{"compound": "pyrite-type platinum diphosphide", "space_group": "Pa-3", "system": "temperature: 600, doping: 21", "method": "r²SCAN with spin-orbit coupling", "electron conductivity effective mass at n = 10²¹ cm⁻³ and 600 K [m_e]": 1.27, "maximum n-type power factor at 600 K (τ = 10 fs) [μW/(cm K²)]": 64.5, "maximum n-type power factor along the best axis at 600 K (τ = 10 fs) [μW/(cm K²)]": 64.5, "conductivity effective mass m*_c at 600 K for a hole concentration of 10²¹ cm⁻³ [m_e]": 0.34, "(S²σ)_max for hole doping (CRTA, τ = 10 fs, T = 600 K) [μW/(cm K²)]": 71.6, "maximum p-type power factor along the best axis at 600 K (τ = 10 fs) [μW/(cm K²)]": 71.6}